Simulation summary

- Sn2SeS3 in P-3m1: PBE+D3(BJ) unit cell volume (12 atoms) 280.2 Å³, volume per atom 23.35 Å³
- B2 TiOs: r²SCAN+D4 unit cell volume 29.06 Å³, number of formula units Z 1
- Mg in R3̄m, No. 166: DFT-r2SCAN unit cell volume (hexagonal axes) 203.6 Å³, number of atoms in the cell 9, volume per atom 22.62 Å³
- BAl₂P₂Sb in P3m1, No. 156: PET-MAD-S 1.6 (machine-learned potential) unit cell volume (Z = 1) 119.1 Å³
- InGaTe in R3̄m, No. 166: r²SCAN+rVV10 unit cell volume (hexagonal axes) 521.5 Å³, number of atoms in the cell 18, volume per atom 28.97 Å³
- EuIr₂Si₂ in I4/mmm, No. 139: rVV10 unit cell volume (10 atoms) 176.0 Å³
- 2H-AlN: DFT-PBEsol unit cell volume (Z = 2) 41.84 Å³, volume per atom 10.46 Å³
- In3GaAl2As6 in P3m1: PET-MAD-S 1.6+D3(BJ) (machine-learned potential) unit cell volume 302.8 Å³, number of atoms in the cell 12